Calculated properties

According to DFT (PBE), vanadium dioxide (P2$_{1}$/c) has a unit cell volume (12 atoms) of 112.5 Å³.
According to DFT (r2SCAN), HfN$_{4}$Sc$_{3}$ (Cmmm) has a unit cell volume (16 atoms) of 183.0 Å³ and a volume per atom of 11.44 Å³.
According to DFT (PBEsol), CoFe (P2/c) has a unit cell volume (Z = 4) of 88.05 Å³ and a volume per atom of 11.01 Å³.
According to DFT-LDA, chalcopyrite silver aluminum selenide has a unit cell volume of 373.3 Å³ and a number of atoms in the cell of 16.
At the MACE-MPA-0 (machine-learned potential) level, C$_{8}$CrTa$_{4}$WZr$_{2}$ (P$\bar{1}$) shows a volume of the unit cell (Z = 1) of 179.5 Å³.
According to DFT (PBEsol), Au$_{4}$Pt (Immm) has a unit cell volume of 165.7 Å³ and a number of atoms in the cell of 10.
At the MACE-MPA-0 (machine-learned potential) level, hafnium diselenide (P4$_{2}$/nmc) shows a unit-cell volume (Z = 2) of 144.3 Å³.
According to DFT (r2SCAN), Al$_{2}$Ge$_{2}$Sr (Pnma) has a cell volume of 457.2 Å³, a number of formula units Z of 4 and a volume per atom of 22.86 Å³.
At the DFT (PBE) level, Al$_{3}$As$_{5}$In$_{2}$ (C2) shows a conventional cell volume of 513.3 Å³ and a number of formula units Z of 2.
According to hybrid DFT (HSE06), Hf$_{2}$PdSi$_{2}$ (Immm) has a unit cell volume of 165.3 Å³ and a number of atoms in the cell of 10.
According to rev-vdW-DF2, TiZr2Se3Te2S (Cm) has a unit cell volume (18 atoms) of 462.5 Å³ and a volume per atom of 25.69 Å³.
According to DFT (PBE), ordered Mg$_{0.5}$Zn$_{0.5}$Te (P3m1) has a volume of the unit cell of 128.0 Å³ and a number of atoms in the cell of 4.
At the MACE-MPA-0 (machine-learned potential) level, AuAlGeSe4 (I-4) shows a volume of the unit cell (14 atoms) of 359.6 Å³.
According to DFT (PBEsol), Ga2AlAs3 (I-4m2) has a cell volume V of 273.5 Å³, a number of formula units Z of 2 and a volume per atom of 22.79 Å³.
At the optPBE-vdW level, MgBr2 (R-3m) shows a conventional cell volume (hexagonal axes, Z = 3) of 248.7 Å³.
At the hybrid DFT (HSE06) level, Ca$_{6}$OY$_{2}$ (Fm$\bar{3}$m) shows a unit cell volume (Z = 4) of 1220 Å³.